Zn2Ir2SrB (P4/mmm) by r2SCAN → volume-normalised absorption cross-section of a small spherical particle in water over 400–700 nm 14 μm²/μm³, volume-normalised absorption cross-section of a small spherical particle in water over 700–1350 nm 6.8 μm²/μm³
CsTa2S4 (Pnnm) by r2SCAN+rVV10 → volume-normalised absorption cross-section of a small spherical particle in water over 400–700 nm 5.2 μm²/μm³, volume-normalised absorption cross-section of a small spherical particle in water over 700–1350 nm 1.5 μm²/μm³